Computed values

When orthorhombic CdZnSeTe [I2<sub>1</sub>2<sub>1</sub>2<sub>1</sub>, No. 24] (under 4 GPa) is calculated with HSE06, the longest distance from Cd to its first shell of neighbours is 2.742 Å and the change in volume is -6.772 %.
We ran r2SCAN on orthorhombic Be<sub>2</sub>Cd<sub>3</sub>STe<sub>4</sub> [Imm2, No. 44] (under 4 GPa) and found that its longest distance from Cd to its first shell of neighbours is 2.792 Å and its change in volume is -6.803 %.